Ag3TaO4 in C2/c by r²SCAN => mean electron mass 1.40 electron masses
SnGeSe₄ in No. 112 by PBEsol => mean electron mass 0.11 electron masses
CO2 in Pnma by rVV10 => mean electron mass 0.75 electron masses
KAl(BH4)4 in Fddd by r²SCAN => mean electron mass 1.40 electron masses
BiCrF₆ in No. 148 by r2SCAN+U => mean electron mass 1.20 electron masses
NaCaScBr₆ in No. 163 by r2SCAN+rVV10 => mean electron mass 8.70 electron masses
MgFe₂SnO₆ in No. 146 by r2SCAN+U => mean electron mass 6.50 electron masses
RbLiPb₂S₃ in No. 8 by rVV10 => mean electron mass 0.73 electron masses
BaReF₆ in No. 166 by HSE06 => mean electron mass 3.79 electron masses
Na₃Bi in No. 165 by r2SCAN+rVV10 => mean electron mass 0.05 electron masses
C₂₀H₁₂Cd₃N₁₄S₆ in No. 2 by r2SCAN+rVV10 => mean electron mass 30.00 electron masses
Ba₃MgRuIrO₉ in No. 164 by r²SCAN => mean electron mass 4.20 electron masses
stannite Cu₂ZnSiS₄ by r²SCAN => mean electron mass 0.24 electron masses
Cs3LaTm2Te6 in C2/m by r2SCAN+rVV10 => mean electron mass 0.49 electron masses
Cd2Be2S3Se in Amm2 by mBEEF => mean electron mass 0.26 electron masses
NaMnVO4 in Cmcm by r2SCAN+U => mean electron mass 8.70 electron masses
ZnAs₂Te in No. 160, -0.5% biaxial strain in the (0001) plane by rev-vdW-DF2 => mean electron mass 0.19 electron masses
Pm₆ZnSi₂S₁₄ in No. 143 by r²SCAN => mean electron mass 0.84 electron masses
NaLi₂AgIn₂Ga₂S₈ in No. 5 by r²SCAN => mean electron mass 0.27 electron masses
Cd₂ScBiO₆ in No. 146 by LDA => mean electron mass 0.25 electron masses
InGaSb₂ in No. 8 by HISS => mean electron mass 0.05 electron masses [measured: Ga0.5In0.5Sb (alloy, F-43m): electron mass = 0.058 m_e (polycrystal, 5.7e+18 carriers per cm³, 300 K, n-type)]
HgZn(AsO4)(OH) in Pnma by r²SCAN => mean electron mass 0.39 electron masses
K₂CdPH in No. 11 by r²SCAN => mean electron mass 0.37 electron masses
CsSe₃ in No. 2, +2.4% uniaxial strain along [001], other dimensions held by PBEsol => mean electron mass 0.97 electron masses
Ba₅Re₃O₁₅(NO₃) in No. 185 by r²SCAN => mean electron mass 15.00 electron masses
Cs₂SnO₂ in No. 2 by PBEsol => mean electron mass 0.79 electron masses
C₁₀H₁₅N₃O₈ in No. 1 by v2-sregTM (remark: doubtful) => mean electron mass 6.35 electron masses
CsKTiSe₃ in No. 12 by r2SCAN+rVV10 => mean electron mass 4.00 electron masses
HfTiF₆ in No. 166 by r2SCAN+U => mean electron mass 2.30 electron masses
KLi₂YP₂ in No. 164 by HSE06 with spin-orbit coupling where it matters, over all directions => mean electron mass 0.80 electron masses
Rb3PbMn2Br9 in P-3m1 by r2SCAN+U+rVV10 => mean electron mass 0.39 electron masses
Cs2LiAlP2 in Ibam by r2SCAN+rVV10 => mean electron mass 0.72 electron masses